According to r2SCAN, the Ba-Ru-Be compound BaRuBe12 (Fm-3c) has a volume of the conventional unit cell of 1306 Å³ and a number of formula units Z of 8. At the WC level, the Ba-Mg-Ga compound BaMg5Ga2 (Immm) shows a volume of the conventional unit cell (16 atoms) of 396.0 Å³. At the r2SCAN level, the lead zirconium oxide PbZrO3 (Pbam) shows a volume of the conventional unit cell of 575.2 Å³ and a number of formula units Z of 8. At the r2SCAN level, Nb3Ir5 (Amm2) shows a volume of the conventional unit cell of 245.8 Å³, a number of formula units Z of 2 and a volume per atom of 15.36 Å³. At the HSE06 level, PbCd4S3Se2 (Imm2) shows a volume of the conventional unit cell (20 atoms) of 574.5 Å³ and a volume per atom of 28.73 Å³. At the PBEsol level, the Ta-Nb-Rh-Al compound TaNbRh4Al6 (I4/mmm) shows a volume of the conventional unit cell of 340.7 Å³ and a number of formula units Z of 2. At the r2SCAN level, the Sc-Au-Cu compound Sc2Au3Cu (P4mm) shows a volume of the conventional unit cell (Z = 1) of 105.1 Å³. At the SevenNet-l3i5 (machine-learned potential) level, Hf2ZrTiN4 (I-4m2) shows a volume of the conventional unit cell of 182.7 Å³ and a number of formula units Z of 2. At the LDA level, defect chalcopyrite CdAl2S4 (I-4) shows a volume of the conventional unit cell of 298.0 Å³ and a number of atoms in the cell of 14. According to PBEsol, TaNbBiO7F (Amm2) has a volume of the conventional unit cell (Z = 2) of 279.3 Å³. According to PBEsol, the Mg-Sc-Pd-Pt compound Mg2Sc2Pd3Pt9 (I4/mmm) has a volume of the conventional unit cell (Z = 2) of 485.3 Å³. According to r2SCAN, Li3MnV2S6 (C2/m) has a volume of the conventional unit cell (24 atoms) of 386.6 Å³. According to r2SCAN, the Pd-Fe compound PdFe (Pm-3m) (remark: not the ground state) has a volume of the conventional unit cell of 28.09 Å³ and a number of atoms in the cell of 2. According to LDA, InSbS3 (C2/m) has a volume of the conventional unit cell (20 atoms) of 465.0 Å³. At the r2SCAN level, the Fe-Ir-Al compound Fe6IrAl (R-3m) shows a volume of the conventional unit cell (hexagonal axes) of 299.3 Å³, a number of formula units Z of 3 and a volume per atom of 12.47 Å³. At the PET-OMAD-S (machine-learned potential) level, the tantalum hafnium molybdenum phosphide TaHfMo2P4 (Pmm2) shows a volume of the conventional unit cell of 122.1 Å³, a number of formula units Z of 1 and a volume per atom of 15.26 Å³. According to PBE, Ta2NbAsO10 (Amm2) has a volume of the conventional unit cell of 458.2 Å³ and a number of atoms in the cell of 28. At the r2SCAN level, the magnesium aluminum oxide MgAl2O4 (I-42d) shows a volume of the conventional unit cell of 308.6 Å³, a number of formula units Z of 4 and a volume per atom of 11.02 Å³. At the SevenNet-0 (machine-learned potential) level, the lithium hafnium oxide Li8HfO6 (R-3) shows a volume of the conventional unit cell (hexagonal axes) of 408.9 Å³ and a number of formula units Z of 3. At the HSE06 level, the titanium molybdenum tungsten phosphide Ti4MoWP4 (P4/m) shows a volume of the conventional unit cell of 138.5 Å³ and a number of atoms in the cell of 10. At the r²SCAN+rVV10 level, the magnesium beryllium tin antimonide MgBeSn2Sb4 (I-4) shows a volume of the conventional unit cell (16 atoms) of 494.9 Å³ and a volume per atom of 30.93 Å³. At the HSE06 level, the hafnium tin oxide HfSnO4 (Cmmm) shows a volume of the conventional unit cell of 147.9 Å³ and a number of formula units Z of 2. At the PBEsol level, the Fe-Pt-Co compound FePt2Co (P4/mmm) shows a volume of the conventional unit cell of 52.65 Å³, a number of formula units Z of 1 and a volume per atom of 13.16 Å³. At the r²SCAN+rVV10 level, the yttrium zirconium fluoride Y3ZrF (Pm-3m) shows a volume of the conventional unit cell of 119.2 Å³ and a number of atoms in the cell of 5. According to LDA, TaNbAsP (Imm2) has a volume of the conventional unit cell of 129.3 Å³ and a number of formula units Z of 2. At the r2SCAN level, the zirconium manganese boride ZrMn2B4 (Imm2) shows a volume of the conventional unit cell (Z = 2) of 136.5 Å³ and a volume per atom of 9.751 Å³. According to HSE06, the Ti-Nb-Au compound Ti2NbAu (Fm-3m) has a volume of the conventional unit cell of 262.5 Å³ and a number of formula units Z of 4. According to r2SCAN, the tin oxide SnO2 (P6222) has a volume of the conventional unit cell of 205.6 Å³ and a number of atoms in the cell of 9. At the PBE level, the lead tantalum tin oxide Pb2TaSnO6 (P4/mmm) shows a volume of the conventional unit cell of 142.5 Å³ and a number of atoms in the cell of 10. At the PBEsol level, InSbO2 (R-3m) shows a volume of the conventional unit cell (hexagonal axes, Z = 3) of 196.6 Å³ and a volume per atom of 16.38 Å³. According to r²SCAN+rVV10, Cs2Sb3As3Te (P21/c) has a volume of the conventional unit cell (36 atoms) of 1433 Å³ and a volume per atom of 39.80 Å³. At the EAM (force field) level, the Fe-Al compound Fe4Al3 (I4/mmm) (remark: doubtful: it relaxed to a cell whose proportions differ from the given one's by over 8%) shows a volume of the conventional unit cell of 186.0 Å³, a number of formula units Z of 2 and a volume per atom of 13.29 Å³.